Simulation summary

BiMnO3 [Pnma]
functional: r²SCAN+U
cell volume (20 atoms): 243.6 Å³
volume per atom: 12.18 Å³

In2Te [P-3m1]
functional: MACE-MPA-0 (machine-learned potential)
volume of the conventional unit cell: 95.60 Å³
number of formula units Z: 1
volume per atom: 31.87 Å³

CdSb2 [I4122]
functional: r²SCAN+rVV10
unit cell volume (12 atoms): 377.3 Å³
volume per atom: 31.44 Å³

CsCa8Ga9Ta2Si6TeO42 [P1]
functional: r²SCANh
unit cell volume: 866.6 Å³
number of atoms in the cell: 69
volume per atom: 12.56 Å³